Computed values

Task: estimate the r²SCAN+rVV10 result for monoclinic C14H11CsO4 in C2/c, monoclinic.
Answer: volume of the conventional unit cell 1316 Å³ and number of atoms in the cell 120

Q: What does GFN1-xTB (tight binding) give for orthorhombic ordered W0.25Mo0.75S2 in Pmm2, orthorhombic (remark: doubtful: it relaxed to a cell whose proportions differ from the given one's by over 8%)?
A: The unit cell volume (12 atoms) is 210.9 Å³ and the volume per atom is 17.57 Å³.

Q: What does rVV10 give for orthorhombic GeMgO6Sn4 in Pmm2, orthorhombic?
A: The volume of the unit cell is 215.5 Å³ and the number of formula units Z is 1.

Q: What does DFT-HSE06 give for tetragonal Bi2ClLuO4 in P4/mmm, tetragonal?
A: The unit cell volume (Z = 1) is 131.5 Å³.

Q: What does DFT-r2SCAN give for tetragonal LaP2Pt6Sr in P4/nmm, tetragonal?
A: The cell volume V (Z = 2) is 369.8 Å³.

Q: What does DFT-PBE give for tetragonal Al8LuMn4 in I4/mmm, tetragonal?
A: The unit cell volume is 386.4 Å³ and the number of atoms in the cell is 26.

Q: What does r²SCAN+rVV10 give for trigonal BrC6Mn2Sb in P3m1, trigonal?
A: The unit cell volume is 168.3 Å³ and the number of formula units Z is 1.

Task: estimate the HSE06+D3(BJ) result for monoclinic Al2In2STe5 in Cm, monoclinic.
Answer: unit-cell volume (20 atoms) 589.2 Å³ and volume per atom 29.46 Å³

Q: What does DFT-r2SCAN give for trigonal C6Si5Ta in P3m1, trigonal?
A: The conventional cell volume (12 atoms) is 132.1 Å³.

Q: What does Stillinger-Weber (force field) give for hexagonal Hg3SeTe2 in P6_3mc, hexagonal?
A: The conventional cell volume (12 atoms) is 381.3 Å³ and the volume per atom is 31.77 Å³.

Q: What does DFT-r2SCAN give for triclinic O32Sb12Ta3V in P1, triclinic?
A: The unit cell volume is 633.6 Å³ and the number of formula units Z is 1.

Task: estimate the r²SCAN+U result for orthorhombic Ca3Ni2O7 in Cmc2_1, orthorhombic.
Answer: unit cell volume 525.6 Å³ and number of formula units Z 4

Q: What does r²SCAN+rVV10+SOC give for Pb4S3Te in C2/m?
A: The unit cell volume is 445.6 Å³ and the number of atoms in the cell is 16.

Task: estimate the DFT-r2SCAN result for hexagonal CaEu2F6 in P-62m, hexagonal.
Answer: cell volume V (Z = 1) 122.5 Å³

Task: estimate the DFT (LDA) result for tetragonal FeMnPt6 in P4/mmm, tetragonal.
Answer: unit-cell volume (8 atoms) 112.8 Å³

Task: estimate the DFT-HSE06 result for rhombohedral rubidium iodate (RbIO3) in R3m, rhombohedral.
Answer: volume of the conventional unit cell (hexagonal axes) 285.8 Å³ and number of formula units Z 3

Q: What does DFT-r2SCAN give for hexagonal rubidium nickel chloride (RbNiCl3) in P6_3/mmc, hexagonal?
A: The unit-cell volume is 247.4 Å³, the number of atoms in the cell is 10 and the volume per atom is 24.74 Å³.

Task: estimate the MS-B86bl result for eta-manganese(II) nitride in I4/mmm, tetragonal.
Answer: volume of the unit cell 102.2 Å³ and number of atoms in the cell 10

Task: estimate the EAM (force field) result for orthorhombic Al4Ni2TiW in Pmm2, orthorhombic (remark: doubtful: it relaxed to a cell whose proportions differ from the given one's by over 8%).
Answer: unit cell volume 127.3 Å³ and number of atoms in the cell 8

Task: estimate the DFT-r2SCAN result for tetragonal GaLaLi2O4 in I-42m, tetragonal.
Answer: unit-cell volume (Z = 2) 184.9 Å³

Task: estimate the DFT-r2SCAN result for tetragonal O5WZr in I4mm, tetragonal.
Answer: unit cell volume 274.4 Å³, number of atoms in the cell 14 and volume per atom 19.60 Å³

Q: What does DFT-PBE give for rhombohedral Ba3Cu3Ge2Si in R32, rhombohedral?
A: The volume of the unit cell (hexagonal axes, 27 atoms) is 705.1 Å³.

Q: What does DFT-r2SCAN give for trigonal Ba2K6Na4O7 in P-3m1, trigonal?
A: The unit-cell volume (Z = 1) is 362.3 Å³ and the volume per atom is 19.07 Å³.

Task: estimate the DFT-r2SCAN result for hexagonal B2C2Ta3 in P6_3/mmc, hexagonal.
Answer: unit-cell volume (14 atoms) 143.4 Å³

Q: What does DFT-PBE give for orthorhombic BaO9SnSr2Zr2 in Cmmm, orthorhombic?
A: The unit cell volume is 435.0 Å³ and the number of formula units Z is 2.

Task: estimate the r²SCAN+D3(BJ) result for monoclinic C4H6Se in C2/c, monoclinic.
Answer: unit-cell volume (Z = 12) 1440 Å³

Q: What does DFT-PBEsol give for TaNiCu in P-6m2?
A: The unit cell volume (3 atoms) is 38.86 Å³.

Q: What does r²SCAN+U give for lammerite (Cu3(AsO4)2) in P21/c?
A: The conventional cell volume is 296.9 Å³ and the number of formula units Z is 2.

Task: estimate the DFT-r2SCAN result for tetragonal CuGa4La2Zn3 in P-4m2, tetragonal.
Answer: unit cell volume 192.1 Å³, number of formula units Z 1 and volume per atom 19.21 Å³

Q: What does PET-OMat-S (machine-learned potential) give for cubic Ag3Ni in Pm-3m, cubic?
A: The unit cell volume is 63.84 Å³ and the number of atoms in the cell is 4.

Q: What does MACE-MPA-0 (machine-learned potential) give for fluorite-type Al2Cu in Fm-3m?
A: The conventional cell volume (Z = 4) is 193.8 Å³.

Task: estimate the DFT-r2SCAN result for cubic CdLa2Tl in Fm-3m, cubic.
Answer: unit cell volume (16 atoms) 495.8 Å³